Calculated properties

1. Zn3Se2Te (F222): PET-MAD-S 1.6 (machine-learned potential) GH 28.29 GPa, Young's modulus (Voigt–Reuss–Hill average) 72.47 GPa, C11 99.31 GPa, C12 23.27 GPa, C13 42.93 GPa, C33 78.76 GPa
2. Y6Si3N10 (R-3c): DFT-r2SCAN crystallographic density Dx 4.38 g/cm^3, decomposition energy (negative if stable) 580 meV atom⁻¹, E_coh 5.71 eV/atom
3. CrO2F2 (P21/c): r²SCAN+rVV10 incompressibility 21 GPa
4. MgZn5S4Se2 (P3m1), at 2 GPa: PBEsol+D3(BJ) theoretical energy band gap 1.82 eV
5. GdI3 (R-3): r²SCAN+rVV10 VB1–VB2 splitting in the spin channel of the VBM 0.04 eV
6. ScGaS3 (Pnma), at 300 K: DFT-r2SCAN a-axis lattice thermal conductivity 5.3 W/m·K, lattice contribution to the b-axis thermal conductivity 17 W/m·K, LTC along the c-axis 6.2 W/m·K
7. InGaZnO4 (P2/m), pair made of substitutional N on the O site and substitutional Sn on the Ga site, an ordered alloy: DFT-HSE06 metastable (+/2+) CTL above the VBM 0.38 eV, metastable (+/2+) CTL below the CBM 2.61 eV
8. C6H2Cl3OTl (C2/c), (20-1) surface, ending in HCl (out of TlHOCl) over C, C, Cl (out of HCl), C, C, H (out of HCl), C, C, TlO (out of TlHOCl) and Cl, from the bulk band edges: r²SCAN+rVV10 surface electron affinity 2.77 eV
9. tetragonal MoO2: DFT-HSE06 maximum absolute site-projected moment within Mo spheres 1.18 μ_B
10. ScNbP2 (P4/mmm): DFT-r2SCAN average DOS within approximately ±0.2 eV of the Fermi level 0.530 states/eV per atom, ⟨vF⟩ 6.217 10⁵ m/s
11. Sr2Ag15Zn2 (R-3m): DFT-r2SCAN density of states at the Fermi level 0.33 per eV per atom
12. InGa3As2Sb2 (R3m), -1.5% biaxial strain in the (11-20) plane: BEEF-vdW theoretical energy band gap 0.00 eV